First-principles data

According to r2SCAN+rVV10 with independent particles and HSE06's gap, at 589 nm, orthorhombic BaPrAuS3 [Cmcm] (remark: 4f levels left out) has a double refraction at 589 nm (if that is longer than the direct-gap wavelength) of 0.093 and a refractive index at 589 nm (for photon energies below the direct gap) of 2.76.

At the r2SCAN+U level, monoclinic BaErFe4O7 [C2] shows a b-axis electron effective mass of 9.8 m0, an effective electron mass at 17° to the c direction of 11 m0 and an electron mass in a direction 17° away from the perpendicular to the b–c plane of 19 m0.